First-principles data

According to DFT-PBEsol, MnP-type PdGe has a volume of the unit cell (Z = 4) of 126.6 Å³ and a volume per atom of 15.82 Å³. According to DFT-r2SCAN, CuInSiS4 (I-4) has a unit cell volume (Z = 2) of 305.1 Å³. According to r2SCAN+rVV10, LiAu3S2 (Cccm) has a volume of the conventional unit cell of 520.6 Å³ and a number of atoms in the cell of 24. At the r2SCAN+D4 level, (C12H8Cl)Cl (P21) shows a cell volume (44 atoms) of 485.3 Å³. According to PET-OMat-S (machine-learned potential), Ge4Si (C2/m) has a unit cell volume of 462.0 Å³, a number of formula units Z of 4 and a volume per atom of 23.10 Å³. At the PBE+D3(BJ) level, Au4Ga4SSe7 (P3m1) shows a unit cell volume (16 atoms) of 408.3 Å³. At the r2SCAN+SOC level, Tl2In3P3S3 (Pm) shows a cell volume V (11 atoms) of 300.4 Å³. According to r2SCAN+rVV10, BaLuCuSe3 (Cmcm) has a cell volume of 593.0 Å³ and a number of atoms in the cell of 24. At the DFT-r2SCAN level, PtGeS (Pca21) shows a cell volume V (12 atoms) of 205.3 Å³. At the DFT-r2SCAN level, KRb2YI6 (R-3) shows a cell volume (hexagonal axes) of 1475 Å³ and a number of atoms in the cell of 30. According to PET-OMat-S (machine-learned potential), hedenbergite (CaFeSi2O6) has a unit cell volume (40 atoms) of 470.9 Å³. At the DFT-PBEsol level, Ba3ZnSb2O9 (P63/mmc) shows a unit cell volume (Z = 2) of 426.0 Å³. At the GFN1-xTB (tight binding) level, PbSi11 (P3m1) shows a conventional cell volume of 280.3 Å³ and a number of formula units Z of 1. At the PET-OMAD-S (machine-learned potential) level, MgPbSn2Te4 (Cmmm) shows a cell volume V of 483.9 Å³ and a number of formula units Z of 2. According to DFT-PBEsol, Pt2Ag3 (R-3m) has a unit cell volume (hexagonal axes) of 236.0 Å³ and a number of atoms in the cell of 15. According to DFT-PBEsol, InGaSe2 (P42/m) has a volume of the unit cell of 278.2 Å³ and a number of formula units Z of 2. According to DFT-HSE06, Mn2CoNi9 (P-3m1) has a unit cell volume of 137.1 Å³, a number of formula units Z of 1 and a volume per atom of 11.43 Å³. At the MACE-MPA-0 (machine-learned potential) level, Rb2TeO4 (I4/mmm) shows a cell volume V (Z = 2) of 239.7 Å³. At the DFT-r2SCAN level, Re3MnC (P63mc) shows a unit cell volume (Z = 2) of 127.6 Å³. At the PBEsol+D3(BJ) level, SnH4 (Pban) shows a volume of the unit cell (10 atoms) of 129.7 Å³. At the DFT-r2SCAN level, AgAuSn (F-43m) shows a unit-cell volume (Z = 4) of 268.1 Å³. At the DFT-r2SCAN level, TiRu6Si5 (Cmmm) shows a cell volume V of 303.1 Å³, a number of formula units Z of 2 and a volume per atom of 12.63 Å³. According to DFT-PBEsol, BaAuTl3 (I4mm) has a unit-cell volume of 292.0 Å³ and a number of atoms in the cell of 10. According to DFT-PBEsol, ZnWN2 (P63/mmc) has a conventional cell volume (Z = 2) of 77.89 Å³. According to MACE-MPA-0+D3(BJ) (machine-learned potential), orthorhombic perovskite MgGeO3 has a unit cell volume (Z = 4) of 186.4 Å³. According to DFT-PBEsol, LiAgCu2Se2 (P4/nmm) has a cell volume V (12 atoms) of 194.5 Å³ and a volume per atom of 16.21 Å³. According to r2SCAN+rVV10, InS (R3m) has a volume of the conventional unit cell (hexagonal axes) of 315.8 Å³, a number of formula units Z of 6 and a volume per atom of 26.32 Å³. At the DFT-HSE06 level, Rb2KPdCl5F (Cm) shows a unit cell volume (20 atoms) of 560.8 Å³ and a volume per atom of 28.04 Å³. According to DFT-r2SCAN, Cr2NbWO8 (C2) has a unit cell volume of 256.6 Å³ and a number of atoms in the cell of 24. At the r2SCAN+rVV10 level, Al2Hf5S12 (P-3m1) shows a cell volume of 422.9 Å³, a number of formula units Z of 1 and a volume per atom of 22.26 Å³. According to rigid-ion Morse (force field), Sn2SiGeO8 (Cmmm) has a unit cell volume (24 atoms) of 248.5 Å³. At the DFT-PBEsol level, Ba3WS6 (Fm-3m) shows a conventional cell volume (Z = 4) of 1121 Å³ and a volume per atom of 28.04 Å³.